Crystal, Space group, Case, Method, Tensile surface stress averaged over directions [N/m]
ordered Sr0.05Ca0.95 (115), #123, "SrCa19-terminated, with SrCa19 beneath", r2SCAN, -0.1
hexagonal MgB2 (10-10), -, "terminated by half a layer of Mg, with B beneath", r2SCAN, -0.4
Mg-Hf-Rh-Zn compound MgHf2Rh4Zn, #166, "(10-11) slab, terminated by half a layer of Mg, with Rh beneath", r2SCAN, 3.3
eta-Ta2N3 (001), -, "Ta-terminated, with N beneath", r2SCAN, -4.3
cobalt nickel silicide CoNi7Si8, #2, "(010) slab, Si-terminated, with Ni, Si, Ni, Ni, Si and Co beneath", r2SCAN, 1.0
zirconium titanium nitride ZrTi2N4, #63, "(100) slab, ZrTi2N4-terminated, with ZrTi2N4 beneath", r2SCAN, 0.1
MnBaPF (102), #129, "MnF-terminated, with Ba beneath", r2SCAN, 0.7
Dy-Pd-Ga compound DyPdGa2, #63, "(010) slab, Dy-terminated, with 2 Ga beneath", r2SCAN, 0.9